Simulation summary

According to DFT (r2SCAN), primitive-mixed CuAu CZTS has a mean phonon frequency ⟨ω⟩ for Cu atoms of 114 cm⁻¹, a mean phonon frequency ⟨ω⟩ for Zn atoms of 144 cm⁻¹, a mean phonon frequency ⟨ω⟩ for Sn atoms of 141 cm⁻¹ and a mean phonon frequency ⟨ω⟩ for S atoms of 267 cm⁻¹.

At the DFT (r2SCAN) level, KAgO (I4/mmm) shows a mean phonon frequency ⟨ω⟩ for K atoms of 134 cm⁻¹, a mean phonon frequency ⟨ω⟩ for Ag atoms of 114 cm⁻¹ and a mean phonon frequency ⟨ω⟩ for O atoms of 371 cm⁻¹.

At the r2SCAN+rVV10 level, antimony trifluoride (SbF$_3$) (Pnma) shows a mean phonon frequency ⟨ω⟩ for Sb atoms of 151 cm⁻¹ and a mean phonon frequency ⟨ω⟩ for F atoms of 270 cm⁻¹.

According to r2SCAN+U, CoAs$_2$O$_6$ (P$\bar{3}$1m) has a mean phonon frequency ⟨ω⟩ for Co atoms of 184 cm⁻¹, a mean phonon frequency ⟨ω⟩ for As atoms of 323 cm⁻¹ and a mean phonon frequency ⟨ω⟩ for O atoms of 527 cm⁻¹.

According to DFT (r2SCAN), Sr$_2$CuO$_2$Br (R$\bar{3}$m) has a mean phonon frequency ⟨ω⟩ for Sr atoms of 130 cm⁻¹, a mean phonon frequency ⟨ω⟩ for Cu atoms of 171 cm⁻¹, a mean phonon frequency ⟨ω⟩ for O atoms of 395 cm⁻¹ and a mean phonon frequency ⟨ω⟩ for Br atoms of 95 cm⁻¹.

At the r2SCAN+rVV10 level, ScPSe$_4$ (C2/m) shows a mean phonon frequency ⟨ω⟩ for Sc atoms of 207 cm⁻¹, a mean phonon frequency ⟨ω⟩ for P atoms of 363 cm⁻¹ and a mean phonon frequency ⟨ω⟩ for Se atoms of 139 cm⁻¹.

At the DFT (r2SCAN) level, TiRhAs (F$\bar{4}$3m) shows a mean phonon frequency ⟨ω⟩ for Ti atoms of 246 cm⁻¹, a mean phonon frequency ⟨ω⟩ for Rh atoms of 174 cm⁻¹ and a mean phonon frequency ⟨ω⟩ for As atoms of 191 cm⁻¹.

At the DFT (r2SCAN) level, BaLa$_2$PtO$_5$ (P4/mbm) shows a mean phonon frequency ⟨ω⟩ for Ba atoms of 81 cm⁻¹, a mean phonon frequency ⟨ω⟩ for La atoms of 141 cm⁻¹, a mean phonon frequency ⟨ω⟩ for Pt atoms of 151 cm⁻¹ and a mean phonon frequency ⟨ω⟩ for O atoms of 357 cm⁻¹.

According to DFT (r2SCAN), AlCr$_4$S$_8$ (F$\bar{4}$3m) has a mean phonon frequency ⟨ω⟩ for Al atoms of 314 cm⁻¹, a mean phonon frequency ⟨ω⟩ for Cr atoms of 201 cm⁻¹ and a mean phonon frequency ⟨ω⟩ for S atoms of 256 cm⁻¹.

At the DFT (r2SCAN) level, CsAc3F10 (Fm-3m) shows a mean phonon frequency ⟨ω⟩ for Cs atoms of 50 cm⁻¹, a mean phonon frequency ⟨ω⟩ for Ac atoms of 110 cm⁻¹ and a mean phonon frequency ⟨ω⟩ for F atoms of 223 cm⁻¹.

According to r2SCAN+U, Ni$_3$Cr$_2$O$_8$ (C222$_1$) has a mean phonon frequency ⟨ω⟩ for Ni atoms of 218 cm⁻¹, a mean phonon frequency ⟨ω⟩ for Cr atoms of 383 cm⁻¹ and a mean phonon frequency ⟨ω⟩ for O atoms of 445 cm⁻¹.

According to r2SCAN+rVV10, C$_8$H$_{10}$Mn$_3$N$_8$O$_{10}$ (P2$_1$/c) has a mean phonon frequency ⟨ω⟩ for Mn atoms of 182 cm⁻¹, a mean phonon frequency ⟨ω⟩ for C atoms of 948 cm⁻¹, a mean phonon frequency ⟨ω⟩ for O atoms of 480 cm⁻¹, a mean phonon frequency ⟨ω⟩ for N atoms of 679 cm⁻¹ and a mean phonon frequency ⟨ω⟩ for H atoms of 1696 cm⁻¹.